Computed values

Li2PbO3 (space group C2/c) by r2SCAN → electric field gradient V_zz at Pb -9.56 ×10²¹ V/m², electric field gradient asymmetry η at the lead nucleus 0.11
Pd4Cu (space group I4/m) by r2SCAN → current spin polarization (I_maj − I_min)/(I_maj + I_min) 24 %, lowest Drude plasma frequency in any crystal direction 4.46 eV, intraband plasma frequency maximised over crystal directions 4.52 eV, ρλ 11.1 10⁻¹⁶ Ω m², best-axis ρλ product 10.5 10⁻¹⁶ Ω m², resistivity–mean free path product along the least favorable axis 11.4 10⁻¹⁶ Ω m²
Rb2BiWO4(PO4) (space group Ibca) by r2SCAN → Fröhlich coupling constant α for electrons 8.09, average ħω_LO 40 meV
NbFe3Ni12 (space group Im-3m), double counting: fixed, bands: r2scan, kelvin: 600 by r²SCAN+DMFT at 600 K with a fixed double counting (remark: sensitive to the assumed scattering) → thermoelectric power factor S²σ of the paramagnetic phase at 600 K from DMFT 4.4 μW/(cm K²)
NiZn2Al (space group P63/mmc) by r2SCAN → size of the Zn NMR quadrupolar coupling C_Q 7.83 MHz, maximum zinc nuclear quadrupole resonance (NQR) frequency 2.35 MHz, electric field gradient V_zz at Al 5.10 ×10²¹ V/m², electric field gradient asymmetry η at the aluminum nucleus 0.00, size of the Al NMR quadrupolar coupling C_Q 18.1 MHz, maximum aluminum nuclear quadrupole resonance (NQR) frequency 5.42 MHz
Ba6ZnRu2O12 (space group C2/m) by r2SCAN → d_NN(Ru–O) 1.90 Å, d_NN(Zn–O) 2.01 Å, d_NN(Ba–O) 2.65 Å
TiNb2Ga (space group P4/mmm) by r2SCAN (remark: elastically unstable) → density 7.51 g/cm³
Zr6VTe2 (space group P-62m) by r2SCAN → d_NN(Zr–V) 2.67 Å, d_NN(Zr–Te) 3.00 Å
Co16Ni13 (space group I-43m) by r2SCAN → Co 3d electron count per atom (filled states) 7.7, normalized first moment of the occupied Co 3d projected density of states about E_F -3.05 eV, Ni 3d electron count per atom (filled states) 8.8, normalized first moment of the occupied Ni 3d projected density of states about E_F -2.37 eV
CaHgP2O7 (space group P-1) by r2SCAN → electron DOS mass m_de 0.64 mₑ, effective conduction band density of states (300 K) 1.3e+19 cm⁻³, E_CB2 − E_CB1 1.43 eV, hole effective mass m_h* 3.4 mₑ, DOS effective mass m*_DOS (holes) 4.9 mₑ, N_v at 300 K 2.7e+20 cm⁻³
CsMnGa2(PO4)3·2H2O (space group C2/c) by r²SCAN+U → modulus of elasticity in shear 34.4 GPa, modulus of elasticity 90.0 GPa, Poisson ratio 0.31, density 3.64 g/cm³, bulk modulus 76.6 GPa, universal anisotropy factor A_U 0.39
C15 MgZn2(100) surface by r2SCAN → workfunction 4.02 eV
Ti4GaSn (space group P-6m2), -4.5% biaxial strain in the (11-20) plane, other dimensions held by PET-OMAD-S (machine-learned potential) → lowest zone-center optical phonon frequency (negative if imaginary) 88.92 cm^-1
MoVS2Se2 (space group P3m1), at 2 GPa by HSE12s → total magnetic moment per atom 0.17 μB per atom
CoCr2Se4 (space group C2/m) by r2SCAN → lattice vibrational free energy at 50 K 31 meV per atom, lattice vibrational free energy at 100 K 28 meV per atom, lattice vibrational free energy at 200 K 10 meV per atom, lattice vibrational free energy at 298 K -19 meV per atom, lattice vibrational free energy at 600 K -150 meV per atom, lattice vibrational free energy at 1000 K -383 meV per atom
Cs2TlVI6 (space group C2/m) by r²SCAN+U+rVV10 shifted to the HSE06 gap → refractive index at 589 nm for light polarized almost perpendicular to the bc plane 2.21, n at 589 nm along the indicatrix axis 5° from the crystallographic c axis 2.36, refractive index n_b at 589 nm 2.36
film of Pd on F-terminated diamond(111) by r2SCAN → γ_int -4.19 J m⁻²
RbLiPbBr4 (space group P21/m) by r²SCAN+rVV10 → calculated smallest direct gap 3.85 eV, calculated energy gap including spin-orbit interaction 3.14 eV
zinc-blende ZnSe (space group F-43m), In on Zn's site by r²SCAN with HSE06 band edges → donor level (+/0) above E_v 2.40 eV, donor level (+/0) below E_c 0.02 eV [measured: ZnSe (F-43m): defect level below the conduction band 28.9 meV, or 0.0289 eV (for In, donor, Zn site)]
Cu2FeAlRh2O7 (space group R3m) by r²SCAN+U+rVV10 → density 6.11 g/cm³, energy relative to the most stable decomposition products 91 meV per atom
Y5B (space group Cmcm) by r2SCAN → density 4.50 g/cm³, energy relative to the most stable decomposition products 79 meV per atom, cohesive energy 4.54 eV per atom, total DOS at the Fermi energy 0.93 per eV per atom
ordered MgIn0.5Ga4.5 (space group P4/mmm) by r2SCAN → ratio of absorption cross-section to particle volume for a small sphere suspended in water at wavelengths of 400 to 700 nm 2.9 μm²/μm³, ratio of absorption cross-section to particle volume for a small sphere suspended in water at wavelengths of 700 to 1350 nm 0.75 μm²/μm³
Au6Ag2In (space group C2/m) by r²SCAN+SOC → calculated bandgap 0.00 eV
Cs2TlMo3F12 (space group C2/m) by r²SCAN+U → d_NN(Mo–F) 2.02 Å, d_NN(Tl–F) 2.79 Å, d_NN(Cs–F) 2.94 Å
RaSeF (space group C2/m) by r²SCAN+rVV10 → convex hull distance ΔE_hull 0.0 meV per atom, cohesive energy 4.62 eV per atom, density 6.90 g/cm³, formation energy E_f calculated with spin–orbit coupling (SOC) -2.859 eV per atom
Pd3PtSi8 (space group C2/m) by PBEsol → mean atomic volume 15.6 Å³/atom
Ba2SrSnO (space group Imma), electrons by r²SCAN + spin-orbit coupling (remark: The undoped crystal's own electrons and holes change the coefficient by 10 μV/K or more up to 10¹⁹ per cm³ at 300 K, up to 10²⁰ at 600 K and up to 10²⁰ at 900 K, and the second set's often at heavier doping and lower temperature too. Those values, of which some even have their sign reversed, hang on the overlap, and on giving electrons and holes the same relaxation time. r2SCAN can close a real gap. HSE06 gives these bands no gap) → (PF/τ)_max (300 K) 5.5 ×10¹⁰ W/(m K² s), (PF/τ)_max (600 K) 20 ×10¹⁰ W/(m K² s), (PF/τ)_max (900 K) 41 ×10¹⁰ W/(m K² s)
Im-3m Ta(110) on P-4m2 CdZnTe2(100) [zincblende (110)] by r²SCAN+rVV10 → shortest interatomic distance across the interface 2.64 Å, potential step due to the interface dipole 1.16 eV
PBr5 (space group Pbcm) by r²SCAN+rVV10 → hole effective mass along the c axis 2.5 mₑ, hole effective mass along [010] 3.0 mₑ, hole effective mass along the a axis 3.8 mₑ
vanadium disulfide (VS2) (space group R-3m), +0.8% (0001) biaxial strain by rVV10 → mean atomic volume 18.1 Å³/atom
Sr2MgAu (space group Amm2) by r2SCAN → electric field gradient V_zz at Mg 1.15 ×10²¹ V/m², electric field gradient asymmetry η at the magnesium nucleus 0.82, size of the Mg NMR quadrupolar coupling C_Q 5.51 MHz, maximum magnesium nuclear quadrupole resonance (NQR) frequency 1.50 MHz
Ca2Sc2O5 (space group C2/m) by HSE06+BSE → lowest direct exciton binding energy 0.689 eV, E_opt (first bright exciton) 4.551 eV, refractive index n at 589 nm with electron-hole interaction 2.022